First-principles data

According to r2SCAN meta-GGA, Au2RhZr [I-4m2] has a mean net atomic charge of Zr from Bader analysis of 1.83 e, a mean net atomic charge of Rh from Bader analysis of -0.48 e and a mean net atomic charge of Au from Bader analysis of -0.67 e. At the r2SCAN+rVV10 with HSE06 band edges level, Te(Hg) in ordered Hg0.5Cd0.5Te [P-4m2] (remark: further charges may be stable) shows a zero-phonon transition energy for electron capture by the q = +1 defect of 0.42 eV, a reorganisation energy λ for electron capture by a centre of charge +1 of 0.41 eV, an average phonon energy ⟨ħω⟩ for electron trapping at a defect of charge +1 of 12 meV, a lower bound on the electron–phonon coupling strength (Huang–Rhys S) for electron capture at defect charge +1 of 33.5 and a classical barrier for electron capture by multiphonon emission at a center of charge +1 of 0.00 eV. At the r2SCAN+rVV10 level, MgCa5Se6 [Cm] (remark: doubtful: it includes the strain energy of another functional's geometry) shows an E_mix (ref. MgSe and CaSe, both F-43m) of 13.91 meV/atom. According to r2SCAN+rVV10, ordered Cs0.25Rb0.75Cl [Pm-3m] has a Bader volume averaged over Cs sites of 37.4 Å3, a Bader volume averaged over Rb sites of 29.8 Å3 and a Bader volume averaged over Cl sites of 40.1 Å3. At the r2SCAN meta-GGA level, Ca12Sr [I4/mmm] shows a main component Vzz of the EFG tensor at Sr of 1.25 ×10²¹ V/m², a Sr-site field-gradient asymmetry parameter of 0.00, a magnitude of the Sr quadrupole coupling constant of 9.26 MHz and a highest-frequency Sr NQR line of 1.54 MHz. At the r2SCAN shifted to the HSE06 gap level, KH3Cl4 [R-3c] shows a no(589 nm) of 1.65 and a real part of the refractive index for E ∥ c at 589 nm of 1.52. At the r2SCAN meta-GGA level, AlSr2Ge [Amm2] shows a bare plasma frequency ωpl of 2.15 eV, a √⟨v_F²⟩ of 3.93 ×10⁵ m/s, a ρ0 × λ of 43.0 ×10⁻¹⁶ Ω m², a smallest intraband plasma frequency of 0.88 eV, a maximum Drude plasma frequency of 3.25 eV and a best-axis ρλ of 19.1 ×10⁻¹⁶ Ω m². According to r2SCAN meta-GGA, Ga2Pt2O7 [Fd-3m] has a volume of 10.3 Å3/atom.